Computed values

When Zn₂Pd₈Se (space group Immm, orthorhombic) is calculated with r2SCAN, the E above hull is 55 meV/atom, the cohesive energy per atom is 3.77 eV atom⁻¹, the DOS at EF is 0.36 per eV per atom, the unrenormalized Sommerfeld coefficient γ0 is 9.3 mJ/(mol K²) and the mass per unit volume is 10.49 g cm⁻³.
When InCu₄Dy (space group F-43m, cubic) is calculated with r2SCAN, the E above hull is 0.0 meV/atom, the DOS at EF is 0.04 per eV per atom, the unrenormalized Sommerfeld coefficient γ0 is 0.60 mJ/(mol K²) and the mass per unit volume is 9.61 g cm⁻³.
When Ga₄Si₃P₃N₁₃ (space group P-43n, cubic) is calculated with first-order quasi-harmonic phonons in HSE06 (with r2SCAN's k-mesh correction), the HSE06 direction-averaged linear CTE at 300 K is 2.5 10⁻⁶/K, the average linear CTE (300–1000 K, HSE06) is 4.0 10⁻⁶/K, the Grüneisen γ (300 K, HSE06) is 0.66, the HSE06 thermal pressure coefficient at 300 K is 1.41 MPa/K, the B_Reuss at 300 K from HSE06 is 183.3 GPa and the Cp(300 K) from HSE06 is 334 J/(mol K).
When Y3Mg3CuAgAl (space group P-6) is calculated with r2SCAN, the E above hull is 18 meV/atom, the cohesive energy per atom is 3.38 eV atom⁻¹, the DOS at EF is 0.72 per eV per atom, the unrenormalized Sommerfeld coefficient γ0 is 15.30 mJ/(mol K²) and the mass per unit volume is 4.34 g cm⁻³.
When Au₂VNb (space group P4/mmm, tetragonal) ((110)-plane biaxial strain: -1.5%) is calculated with PBEsol+DMFT, the coefficient of the T-linear term in the electronic heat capacity is 18.404 mJ/(mol K²).
When Mg₃CaCs₄F₁₂ (space group R-3m, rhombohedral) is calculated with r2SCAN, the entropy of lattice vibrations at 50 K is 66 J/(mol K), the entropy of lattice vibrations at 100 K is 192 J/(mol K), the entropy of lattice vibrations at 200 K is 416 J/(mol K), the entropy of lattice vibrations at 298 K is 582 J/(mol K), the entropy of lattice vibrations at 600 K is 906 J/(mol K) and the entropy of lattice vibrations at 1000 K is 1156 J/(mol K).
When U2FeAl20 (space group I-42m) is calculated with r2SCAN, the E above hull is 51 meV/atom, the cohesive energy per atom is 3.89 eV atom⁻¹, the DOS at EF is 0.45 per eV per atom, the unrenormalized Sommerfeld coefficient γ0 is 24.6 mJ/(mol K²), the mass per unit volume is 4.44 g cm⁻³ and the DFT+SOC formation energy is -0.096 eV atom⁻¹.
When Ga₃FeZr₃ (space group C2/m, monoclinic) is calculated with r2SCAN, the E above hull is 67 meV/atom, the cohesive energy per atom is 4.88 eV atom⁻¹, the DOS at EF is 0.51 per eV per atom, the unrenormalized Sommerfeld coefficient γ0 is 8.33 mJ/(mol K²) and the mass per unit volume is 7.05 g cm⁻³.
We ran r2SCAN on Ti₇Se₁₂ (space group P-1, triclinic) and found that its E above hull is 7 meV/atom, its cohesive energy per atom is 4.65 eV atom⁻¹, its DOS at EF is 0.40 per eV per atom, its unrenormalized Sommerfeld coefficient γ0 is 17.9 mJ/(mol K²) and its mass per unit volume is 5.21 g cm⁻³.
When Ti₆C₃N₂ (space group C2/m, monoclinic) is calculated with PBEsol+DMFT, the coefficient of the T-linear term in the electronic heat capacity is 10.60 mJ/(mol K²).
When Fe3AuN (space group Pm-3m) is calculated with PBEsol+DMFT, the coefficient of the T-linear term in the electronic heat capacity is 154.80 mJ/(mol K²).
When Ga₂CuIr₂FeTi₂ (space group P-4m2, tetragonal) is calculated with PBEsol+DMFT, the coefficient of the T-linear term in the electronic heat capacity is 29.296 mJ/(mol K²).
When Si₆₇C₃₃ glass (density 2.376 g/cm³) is calculated with r2SCAN+rVV10 (remark: a learned potential made the glass), the phonon contribution to the entropy at 300 K is 1.74 k_B per atom and the E_ZPE is 82.4 meV/atom.
We ran r2SCAN on ZnCu₂Ni (space group C2/m, monoclinic) and found that its E above hull is 45 meV/atom, its cohesive energy per atom is 3.56 eV atom⁻¹, its DOS at EF is 0.34 per eV per atom, its unrenormalized Sommerfeld coefficient γ0 is 3.24 mJ/(mol K²) and its mass per unit volume is 9.02 g cm⁻³.
When Cr₂MnNiO₆ (space group R3, rhombohedral) is calculated with r2SCAN+U, the constant-volume heat capacity (Cv, 50 K) is 9 J/(mol K), the constant-volume heat capacity (Cv, 100 K) is 46 J/(mol K), the constant-volume heat capacity (Cv, 200 K) is 128 J/(mol K), the constant-volume heat capacity (Cv, 298 K) is 178 J/(mol K), the constant-volume heat capacity (Cv, 600 K) is 228 J/(mol K) and the constant-volume heat capacity (Cv, 1000 K) is 241 J/(mol K).
When VMo3S7Se (space group Cm) (on the lattice of TaMo3S7Se) is calculated with PBEsol+DMFT, the coefficient of the T-linear term in the electronic heat capacity is 8.30 mJ/(mol K²).
When Ga₄Pd₅Ba₂ (space group Fmmm, orthorhombic) is calculated with r2SCAN, the E above hull is 26 meV/atom, the cohesive energy per atom is 4.00 eV atom⁻¹, the DOS at EF is 0.51 per eV per atom, the unrenormalized Sommerfeld coefficient γ0 is 13.3 mJ/(mol K²) and the mass per unit volume is 7.88 g cm⁻³.
We ran r2SCAN on Y3Ni7Ga2 (space group R-3m) and found that its E above hull is 24 meV/atom, its cohesive energy per atom is 4.69 eV atom⁻¹, its DOS at EF is 0.62 per eV per atom, its unrenormalized Sommerfeld coefficient γ0 is 17.4 mJ/(mol K²) and its mass per unit volume is 7.61 g cm⁻³.
We ran r2SCAN on Al₄AuGdGe₂ (space group R-3m, rhombohedral) and found that its E above hull is 0.0 meV/atom, its cohesive energy per atom is 4.20 eV atom⁻¹, its DOS at EF is 0.19 per eV per atom, its unrenormalized Sommerfeld coefficient γ0 is 3.60 mJ/(mol K²), its mass per unit volume is 6.33 g cm⁻³ and its DFT+SOC formation energy is -0.524 eV atom⁻¹.
We ran r2SCAN+U on RhFe₂Ba₃O₉ (space group P6₃mc, hexagonal) and found that its entropy of lattice vibrations at 50 K is 27 J/(mol K), its entropy of lattice vibrations at 100 K is 99 J/(mol K), its entropy of lattice vibrations at 200 K is 242 J/(mol K), its entropy of lattice vibrations at 298 K is 356 J/(mol K), its entropy of lattice vibrations at 600 K is 590 J/(mol K) and its entropy of lattice vibrations at 1000 K is 776 J/(mol K).
When NZP-type CaTi₄P₆O₂₄ is calculated with r2SCAN, the entropy of lattice vibrations at 50 K is 35 J/(mol K), the entropy of lattice vibrations at 100 K is 130 J/(mol K), the entropy of lattice vibrations at 200 K is 350 J/(mol K), the entropy of lattice vibrations at 298 K is 550 J/(mol K), the entropy of lattice vibrations at 600 K is 1012 J/(mol K) and the entropy of lattice vibrations at 1000 K is 1418 J/(mol K).
We ran r2SCAN on Ga₂IrNi₃Mn₂ (space group P-4m2, tetragonal) and found that its E above hull is 0.0 meV/atom, its cohesive energy per atom is 4.57 eV atom⁻¹, its DOS at EF is 0.46 per eV per atom, its unrenormalized Sommerfeld coefficient γ0 is 8.72 mJ/(mol K²), its mass per unit volume is 10.2 g cm⁻³ and its DFT+SOC formation energy is -0.415 eV atom⁻¹.
When Al₂InSbAs₂ (space group P3m1, trigonal) is calculated with PBEsol, the frequency of the lowest Γ-point optical mode (negative values denote imaginary frequencies) is 43.85 cm-1, the mean linear thermal expansivity at 300 K is 4.077 10⁻⁶/K, the CTE perpendicular to c at 300 K is 4.147 10⁻⁶/K, the linear thermal expansivity along c at 300 K is 3.937 10⁻⁶/K, the Grüneisen coefficient at a temperature of 300 K is 0.507 and the Cp at 300 K is 137.94 J/(mol K).
We ran r2SCAN, harmonic, at constant volume on TiSc₄O₈ (space group Amm2, orthorhombic) and found that its harmonic phonon specific heat Cph at 298 K using the r2SCAN functional is 242 J/(mol K).
We ran r2SCAN on A15 GaV₃ (space group Pm-3n, cubic) and found that its constant-volume heat capacity (Cv, 50 K) is 15.2 J/(mol K), its constant-volume heat capacity (Cv, 100 K) is 52.8 J/(mol K), its constant-volume heat capacity (Cv, 200 K) is 83.6 J/(mol K), its constant-volume heat capacity (Cv, 298 K) is 92.0 J/(mol K), its constant-volume heat capacity (Cv, 600 K) is 97.6 J/(mol K) and its constant-volume heat capacity (Cv, 1000 K) is 99.2 J/(mol K).
We ran r2SCAN on Hg₂K₆O (space group Fm-3m, cubic) and found that its E above hull is 38 meV/atom, its cohesive energy per atom is 1.45 eV atom⁻¹, its DOS at EF is 0.59 per eV per atom, its unrenormalized Sommerfeld coefficient γ0 is 12.51 mJ/(mol K²), its mass per unit volume is 3.07 g cm⁻³ and its DFT+SOC formation energy is -0.491 eV atom⁻¹.
We ran PBEsol+DMFT on TiBaH₄ (space group R-3m, rhombohedral) and found that its coefficient of the T-linear term in the electronic heat capacity is 11.142 mJ/(mol K²).
When MoWSe₄ (space group P-6m2, hexagonal) is calculated with r2SCAN+rVV10, the entropy of lattice vibrations at 50 K is 14.4 J/(mol K), the entropy of lattice vibrations at 100 K is 51.6 J/(mol K), the entropy of lattice vibrations at 200 K is 124.8 J/(mol K), the entropy of lattice vibrations at 298 K is 177.6 J/(mol K), the entropy of lattice vibrations at 600 K is 277.2 J/(mol K) and the entropy of lattice vibrations at 1000 K is 352.8 J/(mol K).
When Mg2Ag8Ga (space group C2/m) is calculated with r2SCAN, the E above hull is 20 meV/atom, the cohesive energy per atom is 2.73 eV atom⁻¹, the DOS at EF is 0.27 per eV per atom, the unrenormalized Sommerfeld coefficient γ0 is 6.9 mJ/(mol K²) and the mass per unit volume is 8.55 g cm⁻³.
When Sc3Al2Ge4 (space group C2/m) is calculated with r2SCAN, the E above hull is 12 meV/atom, the cohesive energy per atom is 4.48 eV atom⁻¹, the DOS at EF is 0.32 per eV per atom, the unrenormalized Sommerfeld coefficient γ0 is 6.84 mJ/(mol K²) and the mass per unit volume is 4.69 g cm⁻³.
When B2AsP (space group Cm) is calculated with r2SCAN, the mean linear thermal expansivity at 300 K is 3.304 10⁻⁶/K, the Grüneisen coefficient at a temperature of 300 K is 0.746, the Cp at 300 K is 63.36 J/(mol K) and the entropy at 298.15 K is 50.12 J/(mol K).
We ran r2SCAN on AlPtRuTi (space group P4mm, tetragonal) and found that its frequency of the lowest Γ-point optical mode (negative values denote imaginary frequencies) is 126.0 cm-1, its mean linear thermal expansivity at 300 K is 8.426 10⁻⁶/K, its CTE perpendicular to c at 300 K is 7.319 10⁻⁶/K, its linear thermal expansivity along c at 300 K is 10.64 10⁻⁶/K, its Grüneisen coefficient at a temperature of 300 K is 2.067 and its Cp at 300 K is 94.12 J/(mol K).